DFT results

Compound & Space group & Theory & Remark & Result \\
\hline
AgTlSb2Te4 & C2/m & r²SCAN & - & cell volume V 498.9 Å³; number of formula units Z 2 \\
AgYS2 & P3m1 & r²SCAN & - & unit cell volume 93.44 Å³; number of atoms in the cell 4; volume per atom 23.36 Å³ \\
Ga3AlPAs3 & Pm & LDA & - & unit cell volume (8 atoms) 172.5 Å³ \\
Te4Se5 & P1 & r²SCAN+rVV10 & - & volume of the unit cell 269.1 Å³; number of formula units Z 1 \\
GaNa9S6 & I-4 & r²SCAN & - & cell volume 730.2 Å³; number of formula units Z 2; volume per atom 22.82 Å³ \\
Zn4Cd2S3Se3 & Cm & r²SCAN & - & unit-cell volume (24 atoms) 551.3 Å³ \\
HfTe8 & P-31m & r²SCAN+rVV10 & - & cell volume (9 atoms) 301.1 Å³; volume per atom 33.46 Å³ \\
Pd5HfMg4 & P4/mmm & r²SCAN & - & cell volume (Z = 1) 163.4 Å³ \\
TaSi3C2Ge2 & Cm & GFN1-xTB (tight binding) & doubtful: it relaxed to a cell whose proportions differ from the given one's by over 8% & volume of the unit cell (16 atoms) 237.4 Å³ \\
CsCrGeSeS3 & R-3 & r²SCAN & - & conventional cell volume (hexagonal axes, Z = 6) 1211 Å³; volume per atom 28.84 Å³ \\
Sn2Cu2YBa & P-3m1 & r²SCAN & - & unit cell volume (Z = 1) 152.9 Å³ \\
PH4Br & P4/nmm & rev-vdW-DF2 & - & unit cell volume (Z = 2) 153.8 Å³ \\
Ga3AsBi2 & P4/mmm & PET-OMAD-S (machine-learned potential) & - & volume of the unit cell (Z = 1) 135.8 Å³ \\
CuBiS2 & Fdd2 & r²SCAN+D4 & - & volume of the unit cell 697.4 Å³; number of formula units Z 8; volume per atom 21.79 Å³ \\
τ1-Al3Fe3Si2 & - & r²SCAN & - & unit cell volume (Z = 2) 198.4 Å³ \\
FeCoSe2 & P-4m2 & r²SCAN+rVV10 & - & unit cell volume 81.00 Å³; number of atoms in the cell 4; volume per atom 20.25 Å³ \\
Sn2Pb2Au & Ccc2 & MACE-MPA-0 (machine-learned potential) & - & unit cell volume (20 atoms) 563.7 Å³ \\
Hf4CO & I41md & SevenNet-0 (machine-learned potential) & - & unit-cell volume (24 atoms) 381.3 Å³ \\
CrLi2O3 & C2/c & MACE-MPA-0 (machine-learned potential) & - & volume of the conventional unit cell (24 atoms) 250.9 Å³ \\
BiPtTiO6 & P312 & r²SCAN+rVV10 & - & volume of the conventional unit cell 218.7 Å³; number of formula units Z 2; volume per atom 12.15 Å³ \\
CaPt3Si2 & C2/m & r²SCAN & - & unit-cell volume (24 atoms) 417.4 Å³ \\
Rb2NaSbI6 & P4/mmm & PBEsol & - & unit cell volume (Z = 1) 447.3 Å³ \\
BaBeAsO4F & Cc & r²SCAN & - & conventional cell volume (32 atoms) 426.2 Å³ \\
orthorhombic InS & - & r²SCAN+rVV10 & - & unit-cell volume 190.1 Å³; number of atoms in the cell 8; volume per atom 23.76 Å³ \\